{"formula": "AgSb5O13", "sg": "Cmcm", "xc": "r2SCAN meta-GGA", "cell volume V (76 atoms) [Å³]": 976.6}
{"formula": "barium zinc oxysulfide", "sg": "Cmcm", "xc": "r2SCAN meta-GGA", "unit cell volume [Å³]": 312.8, "number of atoms in the cell": 16}